## yttrium rhodium germanide (Y<sub>2</sub>Rh<sub>3</sub>Ge) [P6<sub>3</sub>/mmc]
r2SCAN results
Im ε<sub>inter</sub> at ħω = 3 eV: 15
Im ε<sub>inter</sub> at ħω = 5 eV: 8.0